Simulation summary

According to r2SCAN, Hf3MgPd4 (P4/mmm) has a shortest Hf–Pd distance of 2.83 Å and a shortest Mg–Pd distance of 2.86 Å.